Computed values

Compound; Symmetry; Method; Remark; Result
BaW2S7; C2; r2SCAN+rVV10; -; magnetic moment 0.00 μB/formula unit
BiIF2; P-3m1; r2SCAN+rVV10; -; net moment per formula unit 0.00 μB
TiRuCoNi; F-43m; PBE+rVV10L; another spin order may be lower; magnetic moment 2.67 μB/formula unit
Cs3PtAu2; P63/mmc; PBEsol; -; total magnetic moment 0.00 μB/formula unit
Ti3Nb2Fe3Ru2Sb5; No. 44; PBEsol; the magnetic order is undecided; net moment 2.05 μB/formula unit
NaMgScTeO6; No. 4; r2SCAN; -; total magnetization 0.00 μB per formula unit
RbAuF4; I4/mcm; HSEsol; -; net moment 0.00 μB/formula unit
CrMnFe2O6; No. 11; PBE+U; another spin order may be lower; magnetic moment 1.0 μB/formula unit
Co3Al2Si; P4/mmm; HSE06; -; net moment 1.83 μB/formula unit
La2PtO4; No. 139; r2SCAN; -; total magnetic moment 0.00 μB/formula unit
HgZn3Se4; No. 25; HSE06; -; total magnetic moment 0.00 μB/formula unit
MnI3O9; No. 4; r2SCAN; another spin order may be lower; magnetic moment per formula unit 4.00 μB
double perovskite Ba2ScTaO6; No. 225; HSE06; -; magnetic moment 0.00 μB/formula unit
Sr3Ag2Zn4Ga6; No. 139; PBE; -; net moment 0.00 μB/formula unit
Fe3PtPdNi; No. 38; PBE; another spin order may be lower; magnetic moment 9.88 μB/formula unit
Ni9CuAg2; No. 12; PBEsol; "doubtful: it relaxed to a cell whose proportions differ from the given one's by over 8%; another spin order may be lower"; total magnetization 5.10 μB per formula unit
LaCuSb2; No. 129; r2SCAN; -; total magnetic moment 0.00 μB per formula unit
Cs2CaSnO4; No. 36; r2SCAN; -; magnetic moment per formula unit 0.00 μB
Hg3Cd2Te5; No. 5; r2SCAN+rVV10; -; net magnetic moment 0.00 μB/formula unit
LiMnV(PO4)3; No. 2; r2SCAN+U; -; net moment per formula unit 0.00 μB
Fe4PtNi3; No. 12; PBEsol; another spin order may be lower; total spin moment 12.74 μB per formula unit
ScPtIn; No. 189; r2SCAN+rVV10; -; magnetic moment per formula unit 0.00 μB
PbYCl5; No. 19; r2SCAN+rVV10; -; net moment per formula unit 0.00 μB
SrIrPH; No. 156; r2SCAN+rVV10; -; net magnetic moment 0.00 μB per formula unit
TiGaGe; No. 63; r2SCAN; -; total magnetic moment 0.00 μB/formula unit
CsCeI4; No. 15; r2SCAN+U; -; total spin moment 1.00 μB/formula unit
NdZnSi; No. 187; r2SCAN; 4f moments left out; total magnetic moment 0.00 μB per formula unit
Li2Ba2BeSi5O14; P21; r2SCAN; -; net moment 0.00 μB/formula unit
KMnNiF6; No. 74; PBE+U; other calculations of this phase find no net moment; total magnetization 2.00 μB per formula unit
Co3Pt; No. 139; HSE06; -; net magnetic moment 6.31 μB per formula unit
Cu24MgAl7S32; No. 8; r2SCAN; -; total spin moment 0.00 μB/formula unit
Cu2VAlO4; P-3m1; LDA; another spin order may be lower; net magnetisation per formula unit 1.47 μ_B